When trigonal CdMg4Se5 (space group P3m1) is calculated with r²SCAN+rVV10 and r²SCAN, the position of the strongest Raman peak is 175 cm⁻¹, the % of total integrated Raman intensity in the dominant peak is 15, the Raman scattering efficiency of the most intense mode is 12 ×10⁻⁹ per cm per sr, the Raman efficiency summed over all modes is 78 ×10⁻⁹ per cm per sr and the average electronic dielectric constant is 4.60.

When hexagonal Sr4OI6 (space group P63mc) is calculated with r²SCAN+rVV10 and r²SCAN, the position of the strongest Raman peak is 68 cm⁻¹, the % of total integrated Raman intensity in the dominant peak is 18, the Raman scattering efficiency of the most intense mode is 25 ×10⁻⁹ per cm per sr, the Raman efficiency summed over all modes is 140 ×10⁻⁹ per cm per sr and the average electronic dielectric constant is 3.92.

We ran r²SCAN on yavapaiite-type BaHfP2O8 and found that its position of the strongest Raman peak is 341 cm⁻¹, its % of total integrated Raman intensity in the dominant peak is 17, its Raman scattering efficiency of the most intense mode is 36 ×10⁻⁹ per cm per sr, its Raman efficiency summed over all modes is 210 ×10⁻⁹ per cm per sr and its average electronic dielectric constant is 2.83.

When Ag3BO3 (space group R-3c) is calculated with r²SCAN, the position of the strongest Raman peak is 106 cm⁻¹, the % of total integrated Raman intensity in the dominant peak is 22, the Raman scattering efficiency of the most intense mode is 84 ×10⁻⁹ per cm per sr, the Raman efficiency summed over all modes is 390 ×10⁻⁹ per cm per sr and the average electronic dielectric constant is 5.00.